Sr₂Ag₁₅Zn₂ (#166) | r2SCAN | Ag 4d PDOS per atom integrated over occupied states 9.9 | centre of gravity of the occupied Ag 4d states with respect to the Fermi energy -4.89 eV | Zn 3d PDOS per atom integrated over occupied states 10 | centre of gravity of the occupied Zn 3d states with respect to the Fermi energy -7.54 eV
Y₃NiGa₂ (#62) | r2SCAN | Ga 4p PDOS per atom integrated over occupied states 2.6 | centre of gravity of the occupied Ga 4p states with respect to the Fermi energy -1.68 eV
C12H8Cl2N2O5 (P-1) | r²SCAN+rVV10 | C 2p PDOS per atom integrated over occupied states 2.6 | VBM-referenced center of mass of the occupied C 2p partial DOS -5.50 eV | H 1s PDOS per atom integrated over occupied states 0.6 | VBM-referenced center of mass of the occupied H 1s partial DOS -6.64 eV | O 2p PDOS per atom integrated over occupied states 4.5 | VBM-referenced center of mass of the occupied O 2p partial DOS -4.44 eV
Cs2CoTeO6 (C2/m) | r²SCAN+U | Cs 5p PDOS per atom integrated over occupied states 6.0 | VBM-referenced center of mass of the occupied Cs 5p partial DOS -6.25 eV | Co 3d PDOS per atom integrated over occupied states 7.0 | VBM-referenced center of mass of the occupied Co 3d partial DOS -3.51 eV | Te 5s PDOS per atom integrated over occupied states 0.7 | VBM-referenced center of mass of the occupied Te 5s partial DOS -9.09 eV
Zr₄AlGe₇ (#119) | r2SCAN | Ge 4p PDOS per atom integrated over occupied states 2.7 | centre of gravity of the occupied Ge 4p states with respect to the Fermi energy -3.46 eV
CsGaGeO₄ (#173) | r2SCAN | Ge 4s PDOS per atom integrated over occupied states 0.5 | VBM-referenced center of mass of the occupied Ge 4s partial DOS -6.85 eV | Ge 4p PDOS per atom integrated over occupied states 1.0 | VBM-referenced center of mass of the occupied Ge 4p partial DOS -3.54 eV | O 2p PDOS per atom integrated over occupied states 5.1 | VBM-referenced center of mass of the occupied O 2p partial DOS -1.67 eV
Y₄SiTe₃ (#13) | r²SCAN+rVV10 | Te 5p PDOS per atom integrated over occupied states 4.6 | centre of gravity of the occupied Te 5p states with respect to the Fermi energy -4.23 eV
PdGe₁₄Si₁₇ (#6) | r2SCAN | Si 3p PDOS per atom integrated over occupied states 2.7 | centre of gravity of the occupied Si 3p states with respect to the Fermi energy -3.98 eV